DFT results

Task: estimate the DFT-HSE06 result for a missing O atom adjacent to O-site C in cubic diindium trioxide (remark: C_O–v_O(+8) may not be converged; the host may rearrange around C_O–v_O(+8)).
Answer: total spin moment for q = +8 0 Bohr magnetons

Task: estimate the DFT-r2SCAN result for BaPt3Al5 (space group No. 63).
Answer: absorptive part of the interband relative permittivity at 3 eV 9.1 and absorptive part of the interband relative permittivity at 5 eV 5.7

Q: What does DFT-r2SCAN give for Y(SeO4)F (space group No. 12)?
A: The formation energy relative to the convex hull is 0.0 meV atom⁻¹, the cohesion energy is 4.95 eV per atom and the density ρ is 4.04 g/cm³.

Q: What does DFT-HSE06 give for a neutral F vacancy (site 1 of 9) in Li3VF6 (space group C2/c) (60-atom cell, from the pure elements) (remark: doubtful: it includes the strain energy of another functional's geometry)?
A: The formation energy is 5.45 eV.

Task: estimate the DFT-r2SCAN result for TiWN2 (space group No. 123).
Answer: distance between the nearest titanium and nitrogen atoms 2.14 Å and distance between the nearest tungsten and nitrogen atoms 2.14 Å

Task: estimate the DFT-r2SCAN result for Pt2CdCu (space group P4mm).
Answer: λ 0.243

Task: estimate the r2SCAN+rVV10 result for La4Te3S (space group Cmmm).
Answer: Fermi-level density of states g(EF) in the presence of SOC 0.42 per eV per atom

Q: What does HSE06 + SOC give for the InAlAs (In content 62.5%)/In0.4375Ga0.5625As0.5Sb0.5 interface, strained to InP (001)?
A: The conduction band discontinuity ΔEc (positive if higher in In0.4375Ga0.5625As0.5Sb0.5) is -0.0370 eV, the valence band discontinuity ΔEv (positive if higher in In0.625Al0.375As) is -0.692 eV, the theoretical band gap of In0.625Al0.375As is 1.15 eV and the theoretical band gap of In0.4375Ga0.5625As0.5Sb0.5 is 0.420 eV.

Task: estimate the r2SCAN+rVV10 result for C13H11BrO5 (space group P-1).
Answer: formation energy relative to the convex hull 271 meV atom⁻¹, cohesion energy 5.02 eV per atom and density ρ 1.83 g/cm³

Q: What does DFT-HSE06 give for a missing Se atom adjacent to Zn-site Al in cubic zinc monoselenide?
A: The charge-state transition level (+/3+) referenced to the VBM is 0.75 eV and the charge-state transition level (+/3+) under the CBM is 1.67 eV.

Task: estimate the rev-vdW-DF2 result for thallium antimony ditelluride (TlSbTe2) (space group No. 166).
Answer: magnetic moment 0.00 μB/atom

Task: estimate the r2SCAN+rVV10 result for RbTlBr2 (space group P4/mmm).
Answer: K/G 1.89, vl 2.63 km/s, transverse sound velocity 1.47 km/s, mean sound velocity vm 1.63 km/s, Debye temp. 153 K and minimum lattice thermal conductivity 0.31 W/mK

Task: estimate the DFT-r2SCAN result for SrNiRuAs2 (space group No. 119).
Answer: magnetic moment 0.10 μB/atom

Q: What does r2SCAN+U+rVV10 give for Rb3CrCl7 (space group P4/mbm)?
A: The distance between the nearest chromium and chlorine atoms is 2.30 Å and the distance between the nearest rubidium and chlorine atoms is 3.25 Å.

Q: What does DFT-HSE06 give for interstitial Cl in Ruddlesden-Popper rubidium tetrachlorocadmate (remark: further charges may be stable)?
A: The charge-state transition level (-/+) referenced to the VBM is 1.45 eV and the charge-state transition level (-/+) under the CBM is 3.13 eV.

Q: What does DFT-r2SCAN give for Li4SiSe4 (space group No. 63)?
A: The conduction-band effective mass is 0.61 m0.

Q: What does optB88-vdW give for CsIrSe2 (space group No. 194)?
A: The lowest Γ-point phonon frequency excluding acoustic modes (imaginary reported as negative) is 32.45 cm^-1.

Task: estimate the r2SCAN+U result for thulium orthoferrite (TmFeO3) (space group No. 62) (600 K).
Answer: frequency ω at which the normalized cumulative κL reaches 50% 60 cm^-1 and frequency ω at which the normalized cumulative κL reaches 90% 289 cm^-1

Task: estimate the DFT-r2SCAN result for Y3Rh9In3Si2 (space group P-62m).
Answer: enthalpy of formation -0.88 eV per atom

Q: What does r2SCAN with HSE06 band edges give for interstitial O in LuBiO3 (space group No. 62) (remark: further charges may be stable)?
A: The charge-state transition level (2-/0) referenced to the VBM is 0.94 eV and the charge-state transition level (2-/0) under the CBM is 3.02 eV.

Q: What does r2SCAN + SOC give for Ag2ZnO4 (space group No. 88) (remark: The undoped crystal's own electrons and holes change the coefficient by 10 μV/K or more up to 10¹⁹ per cm³ at 900 K, and the second set's often at heavier doping and lower temperature too. Those values, of which some even have their sign reversed, hang on the gap, and on giving electrons and holes the same relaxation time. r2SCAN usually makes a gap too narrow. HSE06 gives these bands a gap of 2.18 eV)?
A: The Seebeck coefficient Sa of the undoped material at 600 K is 90 μV K⁻¹, the Seebeck coefficient Sa of the undoped material at 900 K is 62 μV K⁻¹, the intrinsic Scc(600 K) is -733 μV K⁻¹ and the intrinsic Scc(900 K) is -526 μV K⁻¹.

Task: estimate the DD-RSH-CAM result for P on S's site in La3ONS2 (space group C2/m) (site 4i at 0.37 0 0.52).
Answer: charge-state transition level (2+/3+) referenced to the VBM 0.52 eV, charge-state transition level (2+/3+) under the CBM 2.90 eV, charge-state transition level (+/2+) referenced to the VBM 0.78 eV, charge-state transition level (+/2+) under the CBM 2.64 eV, charge-state transition level (-/+) referenced to the VBM 1.59 eV and charge-state transition level (-/+) under the CBM 1.83 eV

Q: What does DFT-PBEsol give for MgNi2O4 (space group I41/a) (spins ferromagnetic)?
A: The density of states within about 0.4 eV of the Fermi energy is 0.372 states/eV per atom, the spin polarization near the Fermi level is 67.74 % and the maximum local spin moment is 0.722 Bohr magnetons.

Q: What does DFT-r2SCAN give for Nb4CoP (space group No. 124)?
A: The absorptive part of the interband relative permittivity at 3 eV is 20 and the absorptive part of the interband relative permittivity at 5 eV is 12.

Q: What does r2SCAN + SOC give for holes in MgZnSe2 (space group No. 8)?
A: The 600 K Seebeck coefficient when doped to 1e+18 carriers per cubic centimeter is 651 μV K⁻¹, the 600 K Seebeck coefficient when doped to 1e+19 carriers per cubic centimeter is 454 μV K⁻¹, the 600 K Seebeck coefficient when doped to 1e+20 carriers per cubic centimeter is 262 μV K⁻¹ and the 600 K Seebeck coefficient when doped to 1e+21 carriers per cubic centimeter is 106 μV K⁻¹.

Task: estimate the r2SCAN with HSE06 band edges result for Au on La's site in hexagonal La2O3 (space group P-3m1) (remark: further charges may be stable).
Answer: number of unpaired electrons (q = +3) 1, number of unpaired electrons (q = +2) 0.00, number of unpaired electrons (q = 0) 0.00, number of unpaired electrons (q = -2) 0.00 and number of unpaired electrons (q = -4) 0.00

Q: What does DFT-HSE06 give for the (100) surface of Sc5AsSe4 (space group Immm) (5.7 Å film) (remark: doubtful: it includes the strain energy of another functional's geometry)?
A: The surface formation energy is 0.95 J m-2.

Task: estimate the HSE06 + SOC result for Cu2In2Te3S (space group No. 5).
Answer: thermoelectric power of the undoped crystal along its lowest-resistivity direction at 600 K -412 μV K⁻¹, thermoelectric power of the undoped crystal along its lowest-resistivity direction at 900 K -289 μV K⁻¹, Seebeck coeff. (intrinsic, 2nd most conductive direction, 600 K) -486 μV K⁻¹, Seebeck coeff. (intrinsic, 2nd most conductive direction, 900 K) -322 μV K⁻¹, intrinsic Seebeck coefficient along the least conductive principal axis at 600 K -504 μV K⁻¹ and intrinsic Seebeck coefficient along the least conductive principal axis at 900 K -320 μV K⁻¹

Task: estimate the DFT (LDA) result for Pt2CdGa (space group No. 123) (remark: doubtful).
Answer: mean carrier speed at the Fermi energy 8.809 10⁵ m/s

Task: estimate the PBE+U result for EuRe4Ge2 (space group No. 58).
Answer: mean atomic volume 17.9 A^3/atom

Task: estimate the DFT-HSE06 result for Ce2GaNbN5 (space group No. 36).
Answer: theoretical Eg (direct) 0.30 eV

Task: estimate the DFT-r2SCAN result for LiAgTcF6 (space group No. 163).
Answer: energy offset ΔE to the next same-spin valence band 0.00 eV